* Rb2PtI4 [P4/mmm, #123]: r²SCAN+rVV10 magnetic moment 0.00 μB/formula unit
* Zr12Sn2TcSiO32 [C2, #5]: r²SCAN (remark: the magnetic order is undecided) net moment per formula unit 3.00 μB
* FeCoNi2Rh3Zn3 [R3m, #160]: r²SCAN total magnetic moment per formula unit 7.65 μB
* HgSnF6 [R-3, #148]: r²SCAN magnetic moment 0.00 μB per formula unit
* Fr4FeSbCl12 [P4/mmm, #123]: r²SCAN+U+rVV10 net moment 0.00 μB/formula unit
* Ca2Ge3O8 [R-3m, #166]: HSE total spin moment per formula unit 0.00 μB
* Na3CoO3 [P-1]: r²SCAN total spin moment per formula unit 0.00 μB
* LuPdGe [P-62m, #189]: r²SCAN total magnetic moment per formula unit 0.00 μB
* CsPaS3 [Pm-3m, #221]: r²SCAN+rVV10 net moment per formula unit 0.00 μB
* KSr3V4O12 [P2]: r²SCAN (remark: another spin order may be lower) magnetic moment per formula unit 3.0 μB
* NbVCN [P-6m2]: r²SCAN+SOC (remark: another spin order may be lower) net magnetic moment 0.78 μB per formula unit
* Cu3MnO3 [P4_2/mnm, #136]: r²SCAN (remark: another spin order may be lower) net magnetisation 4.00 μB per formula unit
* spinel ZnIn2O4 [Fd-3m]: r²SCAN magnetic moment 0.00 μB/formula unit
* GdMgNi3B [P6/mmm, #191]: r²SCAN+rVV10 magnetic moment 7.23 μB/formula unit
* PtSbAs [Pnma, #62]: r²SCAN total magnetic moment 0.00 μB per formula unit
* CuZn5O6 [P3m1]: PBEsol+D3 total magnetic moment 0.49 μB per formula unit